DFT results

At the r²SCAN level, the cobalt aluminum chromium sulfide CoAl2Cr3S8 (R3m) shows a spin wave (SW) bandwidth W_SW of 90 meV and a max. magnon speed of 9.2 km/s.
At the strained cells' levels (r2SCAN, without spin-orbit coupling) level, GaCuSi2As4 (I-42m) (temperature: 600, bands: hse06, carriers: holes, doping: 19) shows a hole deformation potential of 1.9 eV.
At the the RPA on formation and cohesion (on r2SCAN's orbitals) level, cubic Ti2C shows an atomisation energy per atom within the random phase approximation (RPA) of 6.12 eV atom⁻¹.
At the r2SCAN+rVV10 level, P3221 SiO2(10-10) on R-3m AgScO2(0001) shows a minimum distance across the interface d_min of 1.99 Å.